Compound & Space group & Case & Theory & Remark & Result \\
\hline
rhombohedral KHBr2 & R-3m, no. 166 & - & LDA & - & hole conductivity effective mass (directional harmonic mean) 1.479 m_0 \\
trigonal LuHfSbO6 & P312, no. 149 & - & r2SCAN & doubtful: two programs disagree under PBEsol & hole conductivity effective mass (directional harmonic mean) 2.680 m_0 \\
C18H12N4 & P-1 & at 0.5 GPa & r2SCAN+D3(BJ) & doubtful & hole conductivity effective mass (directional harmonic mean) 0.691 m_0 \\
rhombohedral Sr2AuP & R-3m, no. 166 & - & rMS-RPBEl & - & hole conductivity effective mass (directional harmonic mean) 0.728 m_0 \\
cubic K2LiGaF6 & Fm-3m, no. 225 & - & PBEsol+D3(BJ) & doubtful & hole conductivity effective mass (directional harmonic mean) 2.760 m_0 \\
orthorhombic Zn4SSe3 & Pmm2, no. 25 & - & TASK & - & hole conductivity effective mass (directional harmonic mean) 0.405 m_0 \\
triclinic Cd2SiSeS3 & P1, no. 1 & - & MGGAC & doubtful & hole conductivity effective mass (directional harmonic mean) 0.826 m_0 \\
Sr3Mg2Cu2As4 & P-3m1 & - & PBEsol & - & hole conductivity effective mass (directional harmonic mean) 0.109 m_0; VRH shear modulus G 41.77 GPa; Hill Young's modulus EH 101.1 GPa; C11 127.1 GPa; C12 36.43 GPa \\
In3GaAl2As5P & Cm & - & r2SCAN & - & hole conductivity effective mass (directional harmonic mean) 0.168 m_0; median photon energy of the optical transitions 4.279 eV \\
tetragonal Nb2FeNiSn2 & I-42d, no. 122 & - & r2SCAN & - & hole conductivity effective mass (directional harmonic mean) 1.945 m_0 \\
tetragonal Cs4TlBr5 & I4, no. 79 & - & PBEsol & doubtful & hole conductivity effective mass (directional harmonic mean) 2.005 m_0 \\
monoclinic InAl7As7P & Cm, no. 8 & +3% biaxial strain parallel to (100), zero out-of-plane strain & PBEsol & - & hole conductivity effective mass (directional harmonic mean) 0.201 m_0; E_strain 21.25 meV per atom; mean biaxial stress (tension positive) 4.627 GPa \\
rhombohedral CsErO2 & R-3m, no. 166 & - & r2SCAN-L & doubtful & hole conductivity effective mass (directional harmonic mean) 1.285 m_0 \\
orthorhombic In3VO4 & Imm2, no. 44 & - & PBEsol & - & hole conductivity effective mass (directional harmonic mean) 0.360 m_0 \\
trigonal MgGeZn4O6 & P3, no. 143 & fixed MgCdZn4O6 cell & r2SCAN & doubtful: a control may not isolate what it is meant to, or may not be quite as described & hole conductivity effective mass (directional harmonic mean) 1.877 m_0 \\
tetragonal Cu2HgSiS4 & I-42m, no. 121 & at p = 4 GPa & OFR2 & - & hole conductivity effective mass (directional harmonic mean) 0.437 m_0 \\